Computed values

Task: estimate the r2SCAN result for BeCdSi2P4 (I-42m).
Answer: density 3.34 g/cm³, energy above competing phases 77 meV/atom and cohesive energy 3.76 eV/atom

Q: What does r2SCAN give for Mn2N (Cmcm)?
A: The density is 6.23 g/cm³.
When Mn2N (phase not stated) is measured, the density is 6.51 g/cm³ (X-ray).

Q: What does r2SCAN+rVV10 give for amorphous Ge0.35Sb0.31Se0.25S0.09 (remark: a learned potential made the glass)?
A: The density is 5.10 g/cm³.

Task: estimate the r2SCAN result for FeWSi (F-43m).
Answer: density 10.62 g/cm³ and cohesive energy 5.93 eV/atom

Task: estimate the r2SCAN+rVV10 result for amorphous Hf0.5Ta0.5Ox (remark: a learned potential made the glass).
Answer: density 8.710 g/cm³, Young's modulus 128.861 GPa, mean coordination of the cations 6.271, mean bond length 2.052 Å and formation energy -3.357 eV/atom

Task: estimate the HSE06 result for Ba2Sr2Ag4SbAs3 (Cm).
Answer: density 6.199 g/cm³, mean distance to the nearest neighbour 2.910 Å, lattice constant a 19.28 Å, lattice constant b 4.655 Å, lattice constant c 8.067 Å and β of the conventional cell 114.7 °

Task: estimate the r2SCAN+rVV10 result for OsNd2Si2 (C2/m).
Answer: density 8.30 g/cm³, energy above competing phases 0 meV/atom and states at Fermi level 0.49 per eV per atom

Q: What does r2SCAN+rVV10 give for amorphous SiGeTiOx (Si:Ge:Ti = 72:20:8) (remark: a learned potential made the glass)?
A: The density is 2.540 g/cm³, the Young's modulus is 58.998 GPa, the mean coordination of the cations is 4.025, the mean bond length is 1.663 Å and the formation energy is -2.737 eV/atom.